Simulation summary

With r²SCAN with HSE06 band edges, we obtain for the crystalline Mo₃TaN₄/a-ZrO₂ interface, interfacial oxygen 2 nm⁻² (remark: a learned potential made the glass; doubtful) a hole barrier of 3.839 eV.

Calculations on the crystalline NbRu/a-HfO₂ interface, interfacial oxygen 2 nm⁻² with r²SCAN with HSE06 band edges (remark: a learned potential made the glass; doubtful) yield a hole barrier of 3.707 eV.

Calculations on single-layer BiOBr in contact with ZrC (100) with r²SCAN+rVV10 with HSE06 band edges (remark: this method failed a lab check: a barrier's change between two contacts, against spectra) yield a hole barrier of 3.56 eV.

Calculations on Al3In on amorphous ZrO2 with r²SCAN with HSE06 band edges (remark: a learned potential made the glass; doubtful) yield a hole barrier of 4.30 eV.

With r²SCAN with HSE06 band edges, we obtain for the crystalline ZrC/a-HfSiO₄ interface, interfacial oxygen 7 nm⁻² (remark: a learned potential made the glass; doubtful) a hole barrier of 4.719 eV.

Calculations on the CoIr/a-SiO₂ interface with r²SCAN with HSE06 band edges (remark: a learned potential made the glass; doubtful) yield a hole barrier of 4.458 eV.

Calculations on the crystalline Ni₃Al/a-ZrO₂ interface, interfacial oxygen 2 nm⁻² with r²SCAN with HSE06 band edges (remark: a learned potential made the glass; doubtful) yield a hole barrier of 3.601 eV.

Calculations on the largely disordered Ba₃Al/a-ZrO₂ interface, interfacial oxygen 2 nm⁻² with r²SCAN with HSE06 band edges (remark: a learned potential made the glass; doubtful) yield a hole barrier of 4.467 eV.

With r²SCAN with HSE06 band edges, we obtain for the NbV/a-HfO₂ interface (remark: a learned potential made the glass; doubtful) a hole barrier of 4.18 eV.

Calculations on an a-Al₀.₇P₀.₃O₁.₈/GaN gate stack with r²SCAN with hybrid band edges (remark: a learned potential made the glass) yield a hole barrier of 2.12 eV.

With r²SCAN with HSE06 band edges, we obtain for the largely disordered BeIr/a-Al₂O₃ interface, interfacial oxygen 4.5 nm⁻² (remark: a learned potential made the glass; doubtful) a hole barrier of 3.708 eV.

With r²SCAN with HSE06 band edges, we obtain for the GdB₂–GaN (0001̄) interface (remark: this method failed its lab check; 4f levels left out) a hole barrier of 3.36 eV.

With r²SCAN with hybrid band edges, we obtain for amorphous Zn0.8Mg0.2O1 on GaN (remark: a learned potential made the glass) a hole barrier of 0.577 eV.

Calculations on an a-Ga₀.₆Ta₀.₄O₁.₆₃N₀.₁₈/4H-SiC gate stack with r²SCAN with hybrid band edges (remark: a learned potential made the glass) yield a hole barrier of 1.883 eV.

Calculations on the largely disordered CuZr/a-HfO₂ interface, interfacial oxygen 7 nm⁻² with r²SCAN with HSE06 band edges (remark: a learned potential made the glass; doubtful) yield a hole barrier of 4.204 eV.

Calculations on the crystalline TiW/a-ZrO₂ interface, interfacial oxygen 4.5 nm⁻² with r²SCAN with HSE06 band edges (remark: a learned potential made the glass; doubtful) yield a hole barrier of 4.081 eV.